{"formula": "YMg₃Ni₂", "sg": "C2/m", "xc": "DFT (r2SCAN)", "cell volume V (Z = 4) [Å³]": 481.0}
{"formula": "Mo₃S₅Te", "sg": "Cm", "xc": "HSE06+D3(BJ)", "cell volume V [Å³]": 319.2, "number of formula units Z": 2}
{"formula": "PbCO₃", "sg": "R32", "xc": "DFT (r2SCAN)", "cell volume V (hexagonal axes) [Å³]": 223.9, "number of atoms in the cell": 15}
{"formula": "Ag₂SnTe₂S", "sg": "Cmc2₁", "xc": "r²SCAN+rVV10", "cell volume V (Z = 4) [Å³]": 709.7}
{"formula": "Fe₂Ge₃As₃", "sg": "C2", "xc": "DFT (r2SCAN)", "cell volume V (16 atoms) [Å³]": 335.8}
{"formula": "Ba3CaBi6Se13", "sg": "P21/m", "xc": "r²SCAN+rVV10", "cell volume V [Å³]": 1368, "number of atoms in the cell": 46, "volume per atom [Å³]": 29.74}
{"formula": "L10 NbIr", "xc": "r²SCAN+D4", "cell volume V (Z = 1) [Å³]": 31.46}
{"formula": "TaMoCN", "sg": "Imm2", "xc": "DFT (PBEsol)", "cell volume V (8 atoms) [Å³]": 83.39}
{"formula": "TiPdAuIn", "sg": "F-43m", "xc": "PET-OMat-S (machine-learned potential)", "cell volume V (16 atoms) [Å³]": 281.9}
{"formula": "Mg₂₇TeSe₂₆", "sg": "Fm-3m", "xc": "r²SCANh", "cell volume V (216 atoms) [Å³]": 4452, "volume per atom [Å³]": 20.61}
{"formula": "Ga4NbSe8", "sg": "C2/m", "xc": "SevenNet-0 (machine-learned potential)", "cell volume V (Z = 2) [Å³]": 659.9}
{"formula": "Cs₃AgSe₂", "sg": "R-3c", "xc": "r²SCAN+rVV10", "cell volume V (hexagonal axes) [Å³]": 1573, "number of atoms in the cell": 36}
{"formula": "SrAuAs", "sg": "Cmcm", "xc": "DFT (PBEsol)", "cell volume V [Å³]": 288.5, "number of atoms in the cell": 12}
{"formula": "Re₂O₇", "sg": "P2₁2₁2₁", "xc": "B3LYP", "remark": "it relaxed far from the starting structure", "cell volume V [Å³]": 1243, "number of atoms in the cell": 72}
{"formula": "Co3RhSi8", "sg": "P422", "xc": "DFT (PBEsol)", "cell volume V (Z = 1) [Å³]": 148.5}
{"formula": "CuNOF₄", "sg": "I4cm", "xc": "r²SCAN+rVV10", "cell volume V (28 atoms) [Å³]": 361.2}